DFT results

Q: What does r2SCAN with HSE06 band edges give for the N<sub>O</sub> defect in xenotime-type holmium(III) arsenate (optimal growth conditions for forming the defect)?
A: The formation energy with Fermi level at valence band top (charge +2) is 1.08 eV, the formation energy with Fermi level at valence band top (charge +1) is 1.99 eV, the formation energy with Fermi level at valence band top (charge 0) is 3.51 eV and the formation energy with Fermi level at valence band top (charge -1) is 6.45 eV.

Q: What does r2SCAN+rVV10 give for orthorhombic MnBa<sub>2</sub>S<sub>4</sub> (#62)?
A: The shear modulus is 18.5 GPa, the Young's modulus is 48.5 GPa, the Poisson ratio is 0.31, the density is 4.25 g/cm³, the hydrostatic bulk modulus is 42.2 GPa and the universal anisotropy index is 0.33.